Calculated properties

Compound  Symmetry  Case  Theory  Remark  Result  lab value
orthorhombic Al<sub>5</sub>PtTiW  Pmm2, #25  -  mBEEF  doubtful: it includes the strain energy of another functional's geometry  E<sub>f</sub> -0.47 eV/atom  -
NiPd5Au4  P4/mmm  -  r²SCAN  -  d ln μ/d ln V of the magnetic moment μ 0.38; bulk modulus under hydrostatic loading 172 GPa  -
RbGeF5  P4/mmm  -  r²SCAN  -  Ge quadrupolar coupling magnitude 75.7 MHz; frequency of the uppermost Ge NQR line 12.6 MHz  -
monoclinic LiS<sub>7</sub>Se  Cm, #8  -  rVV10  -  density of electronic states g(E) within roughly 0.4 eV on either side of the Fermi level 0.269 states/eV per atom; highest Γ-point phonon frequency of the simulation cell 651.8 cm⁻¹; formation energy referenced to the C2/m phases of LiSe<sub>8</sub> and LiS<sub>8</sub> -1.561 meV atom⁻¹  -
trigonal Ge<sub>2</sub>I<sub>2</sub>S<sub>3</sub>  P-3, #147  -  r2SCAN+rVV10  -  energy above the convex hull 7 meV atom⁻¹; cohesive energy 3.25 eV/atom; crystallographic density D<sub>x</sub> 3.60 g/cm3; energy of formation including the spin-orbit interaction -0.352 eV/atom  Ge2I2S3 (trigonal): density = 3.54 g/cm³ (calculated from X-ray cell)
monoclinic BaF<sub>4</sub>  P2<sub>1</sub>/m, #11  -  r²SCAN  -  m<sub>h</sub>* at 19° from [101] 0.39 m_0; hole effective mass along [10−1] 19 m_0; effective mass of holes in the b direction 20 m_0  -
triclinic MoO<sub>6</sub>PbSe  P-1, #2  -  r²SCAN  -  m<sub>e</sub>* at 3° from b 0.75 m_0; electron effective mass m<sub>e</sub>* at 3° from a 1.4 m_0  -
orthorhombic AgBr<sub>6</sub>IRb  Imm2, #44  -  r2SCAN+rVV10  -  energy above the convex hull 78 meV atom⁻¹; cohesive energy 2.11 eV/atom; crystallographic density D<sub>x</sub> 4.26 g/cm3; energy of formation including the spin-orbit interaction -0.520 eV/atom  -
rhombohedral BaPbTe<sub>2</sub>  R-3m, #166  -  PBEsol  -  lowest q = 0 optical phonon frequency ν<sub>opt</sub> (minus sign if imaginary) 49.14 cm⁻¹; mean electronic dielectric constant ε<sub>∞</sub> 10.43; n<sub>avg</sub> (long-wavelength limit, mean over directions) 3.229  -
BaAu2GeSeS3  P1  electrons  HSE06+SOC  -  Seebeck coefficient α for a doping density of 1e+18/cm³ at 600 K -489 μV/K; Seebeck coefficient α for a doping density of 1e+19/cm³ at 600 K -298 μV/K; Seebeck coefficient α for a doping density of 1e+20/cm³ at 600 K -140 μV/K; Seebeck coefficient α for a doping density of 1e+21/cm³ at 600 K -53 μV/K  -
tetragonal ZnSiAs<sub>2</sub>(100) on tetragonal ZnGeP<sub>2</sub>(100), fit 3  -  -  r2SCAN+rVV10  not checked against measurements  hole barrier from ZnSiAs<sub>2</sub> into ZnGeP<sub>2</sub> 0.21 eV; electron barrier from ZnGeP<sub>2</sub> into ZnSiAs<sub>2</sub> 0.14 eV  -
Rb2Fe(SO4)2·6H2O  P21/c  -  r2SCAN+U  -  Curie–Weiss θ 0.046 K  -
orthorhombic NbPt<sub>3</sub>  Pmmn, #59  -  r²SCAN  -  Nb RMS displacement per axis at 0 K 0.033 Å; Pt RMS displacement per axis at 0 K 0.029 Å  -
coesite (silica)  -  v<sub>O</sub>, at (0.23, 0.35, 0.67), Wyckoff 8f, defect E<sub>form</sub> minimized over allowed chemical potentials  r2SCAN with HSE06 band edges  further charges may be stable  formation energy with the Fermi level at midgap 1.29 eV  -
Cu3Au-type Ni<sub>3</sub>Pt  -  +1.2% [110]/[001] shear strain  PET-OMat-S (machine-learned potential)  -  elastic strain energy 0.640 meV atom⁻¹; shear stress σ<sub>s</sub> 1.414 GPa  -
IrRh6Zn  P4/mmm  Ru substituting for Rh (next to 4 Ir and 8 Rh), 1 in 24  r²SCAN  -  density of electronic states g(E) within roughly 0.4 eV on either side of the Fermi level 0.990 states/eV per atom  -
tetragonal AsBa<sub>2</sub>Se  I4<sub>1</sub>/amd, #141  -  r²SCAN  -  K<sub>0</sub> 34 GPa  -
monoclinic P<sub>2</sub>SiZr  Pm, #6  -  HSE06  -  calculated VBM–CBM gap 0.00 eV  -
trigonal Ba<sub>6</sub>PtRh<sub>2</sub>  P-31m, #162  -  r²SCAN  -  N(E<sub>F</sub>) 0.51 per eV per atom  -
tetragonal BPd<sub>2</sub>Pt<sub>4</sub>Y<sub>2</sub>  I4/mmm, #139  -  r²SCAN  -  lightness (L*) 78; a* coordinate in CIELAB color space 0.00; yellowness (b*) -4; CIE 1976 a,b chroma 4  -
MgAlON  Pca21  -  r²SCAN  -  percent change in lattice parameter a per 1% change in volume 0.30; axial strain ε<sub>b</sub> (%) at a volume strain of 1% 0.35; relative change in cell parameter c (%) for a relative volume change of 1% 0.36  -
trigonal tin sesquiselenide (Sn<sub>2</sub>Se<sub>3</sub>)  P-3m1, #164  -  Eliashberg theory (on r2SCAN's linear response, with PBEsol's spin-orbit correction)  -  Sommerfeld constant from r2SCAN with any spin-orbit coupling correction included 6.28 mJ/(mol K²); r2SCAN superconducting critical temperature from the anisotropic Eliashberg equations with any spin–orbit coupling (SOC) correction applied 3.1 K; total EPC strength 0.74; isotropic Migdal–Eliashberg critical temperature 2.7 K; relative spread of the superconducting gap over the Fermi surface (r2SCAN, with any SOC correction) 58 %; r2SCAN London penetration depth λ<sub>L</sub> in the clean limit, including any SOC correction 103 nm  -
triclinic CaO<sub>3</sub>V  P-1, #2  -  r2SCAN+U  the magnetic order is undecided  net magnetization 0.20 Bohr magnetons per atom  -
monoclinic Cd<sub>2</sub>MgO<sub>3</sub>  Cc, #9  electron transport  HSE06+SOC  -  Seebeck coefficient α for a doping density of 1e+18/cm³ at 600 K -414 μV/K; Seebeck coefficient α for a doping density of 1e+19/cm³ at 600 K -223 μV/K; Seebeck coefficient α for a doping density of 1e+20/cm³ at 600 K -76 μV/K  -